Formula  Symmetry  Functional  Result
tetragonal Cs3AuI2  I4/mmm  PET-MAD-S 1.6 (machine-learned potential)  unit cell volume 659.3 Å³; number of atoms in the cell 12
tetragonal Pt5SbPb  P4/mmm  PBE  unit cell volume (Z = 1) 132.0 Å³; volume per atom 18.86 Å³
Na4CdAs2  R-3m  optB88-vdW  unit cell volume (hexagonal axes, Z = 3) 594.2 Å³
monoclinic RbNb3Se3  P21/m  r2SCAN  unit cell volume (Z = 2) 367.1 Å³
triclinic AlS2  P-1  r²SCAN+D3(BJ)  unit cell volume (6 atoms) 133.2 Å³
Al3Cu4  I4/mmm  LDA  unit cell volume (14 atoms) 174.0 Å³
RbKGeF6  P3m1  vdW-DF  unit cell volume (Z = 1) 146.7 Å³; volume per atom 16.30 Å³
InGa4N3As2  R3m  vdW-DF2  unit cell volume (hexagonal axes, 30 atoms) 556.2 Å³
cubic Cs2SbF6  Fm-3m  SevenNet-0 (machine-learned potential)  unit cell volume (Z = 4) 838.7 Å³
Ga3AlP3As  Pmm2  r²SCAN+D3(BJ)-ATM  unit cell volume 165.5 Å³; number of atoms in the cell 8
orthorhombic Ca2NiPd2  Cmce  r2SCAN  unit cell volume 401.4 Å³; number of atoms in the cell 20; volume per atom 20.07 Å³
orthorhombic AgMoO2(AsO4)  Pnma  r2SCAN  unit cell volume (36 atoms) 500.8 Å³; volume per atom 13.91 Å³
Ag2Zn2AlInSe6  P1  PBEsol  unit cell volume 294.0 Å³; number of atoms in the cell 12
tetragonal SrLa2CSn  P4/mmm  r2SCAN  unit cell volume (Z = 1) 145.0 Å³
tetragonal PrIrGe  P4/nmm  r2SCAN  unit cell volume 128.8 Å³; number of atoms in the cell 6
GaAl2Sb3  Imm2  PET-MAD-S 1.6 (machine-learned potential)  unit cell volume 352.2 Å³; number of formula units Z 2